(010) MgB₇ surface (Imma) by r2SCAN => γ_surf 2.03 J m-2
Pm-3m PrHg(110) on top of C2/c Y₂SiO₅(20-1) by r2SCAN+rVV10 => closest atomic contact across the interface 2.35 angstrom, interface dipole 0.84 eV
Rh₂MgBa₃O₉ (P6₃/mmc), 600 K by r2SCAN => κL along a 1.9 W/mK, κ_lat (b axis) 1.9 W/mK, c-axis lattice thermal conductivity 2.0 W/mK
MnGe (P213), at 10 GPa by PBEsol => lowest Γ-point phonon frequency excluding acoustic modes (imaginary reported as negative) 151.1 cm^-1